* Sr₈SnPbO₁₂ (space group #148), uniaxial [11-20] strain of -2%: r2SCAN meta-GGA 50th-percentile optical transition energy 8.753 eV, strain energy Es 2.310 meV/atom, axial stress under uniaxial loading (tensile positive) -2.192 GPa